Crystal & Space group & System & Method & Result \\
\hline
Mo(N3)2 & P-3m1 & - & PBEsol & density 3.58 g/cm³; energy above competing phases 693 meV/atom; states at Fermi level 0.35 per eV per atom \\
Na4Ag2MnCl8 & P4/nmm & - & r2SCAN+rVV10 & volume 22.4 Å³/atom \\
PtCuAl2 & I-4m2 & - & SevenNet-l3i5 (machine-learned potential) & lowest optical phonon at the zone centre (negative if imaginary) 82.50 cm⁻¹ \\
LaNiGe & I41md, no. 109 & - & PBEsol+DMFT & largest lasting moment of a d shell in the paramagnet 0.074 μB; largest instantaneous moment of a d shell 1.010 μB; mass enhancement of the quasiparticles 1.183 \\
InSb(110)/GeF2(011) junction & - & - & r2SCAN+rVV10 with HSE06 band edges & valence offset (film less substrate) 2.90 eV; conduction offset (film less substrate) -2.15 eV \\
HgCd2SeS2 & Cmc21, no. 36 & - & r2SCAN+rVV10 & electron density of states mass 0.097 m_e; effective density of conduction states at 300 K 7.6e+17 per cm³; distance to the next conduction band 1.44 eV; hole mass 1.0 m_e; hole density of states mass 1.4 m_e; effective density of valence states at 300 K 4.2e+19 per cm³ \\
SrPdP & I41md, no. 109 & - & PBEsol & lowest optical phonon at the zone centre (negative if imaginary) 102.9 cm⁻¹ \\
CuCo4GaS8(110) surface & F-43m, no. 216 & CuCo2GaS4 termination above 2 S, from the bulk band edges & HSE06 & surface electron affinity 4.17 eV \\
CaNi4P2 & P42/mnm, no. 136 & - & r2SCAN & states at the Fermi level 0.63 per eV per atom \\
GaNb2Te4 & C2/m, no. 12 & - & r2SCAN+rVV10 & permittivity at 633 nm (ε1) 13; permittivity at 633 nm (ε2) 9.6 \\
Sn0.125Ge0.875/Ge0.21875Si0.78125 heterojunction, strained to Si0.375Ge0.625 (001) & - & - & HSE06 with spin–orbit coupling & electron barrier from the first layer into the second -0.405 eV; hole barrier from the first layer into the second 0.873 eV; computed second layer's gap 0.789 eV \\
Rb2HfCl4Br2 & C2/m, no. 12 & same cell size and shape as Cs2HfCl4Br2 & HSE06 & computed band gap 5.05 eV \\
CdBi2 & C2/m, no. 12 & - & r2SCAN+rVV10 & volume 29.8 Å³/atom \\
Sc3Ti5N8 & R-3m, no. 166 & - & isotropic Eliashberg theory in r2SCAN & superconducting temperature by isotropic Eliashberg theory in r2SCAN 3.7 K \\
Cu3AsSe2S2(001) surface & Fmm2, no. 42 & half a plane of Se termination above 2 Cu & r2SCAN & work function 5.34 eV \\
RbNa2BS3 & Pmmn, no. 59 & - & r2SCAN+rVV10 & electron effective mass 1.70 m_e \\